Calculated properties

We ran DFT-HSE06 on Ba<sub>2</sub>In<sub>2</sub>O<sub>4</sub>(O<sub>2</sub>) [Amm2] and found that its Heyd–Scuseria–Ernzerhof (HSE06) bulk modulus B is 104 GPa, its modulus of rigidity from HSE06 is 45 GPa and its HSE06 Young's modulus is 117 GPa.